Calculated properties

- Rb2SiTe4Zn (#121), temperature: 300: r2SCAN lattice thermal conductivity along [001] at 300 K obtained by solving the BTE with r2SCAN force constants 1.80 W/(m·K)
- zircon-type lutetium orthovanadate (#141), temperature: 300: r2SCAN lattice thermal conductivity along [001] at 300 K obtained by solving the BTE with r2SCAN force constants 7.53 W/(m·K) [measured: thermal conductivity = 8 W/(m K) (single crystal, along c, undoped, approximate literature average)]